Crystal & Space group & Theory & Share of the lattice thermal conductivity that is tunnelling between modes at 300 K by the Boltzmann equation in HSE06 [%] & Mean width of the phonons, as a share of their frequency, at 300 K by the Boltzmann equation in HSE06 [%] & Mean lattice thermal conductivity at 300 K by the Boltzmann equation in HSE06 [W/(m K)] & Mean lattice thermal conductivity in HSE06 at 300 K in grains of 20 nm [W/(m K)] \\
\hline
orthorhombic ordered In₀.₂Al₀.₈N & Pna2₁, #33 & Boltzmann equation in the hybrid HSE06 & 1.00 & 0.30 & 64.12 & 7.5 \\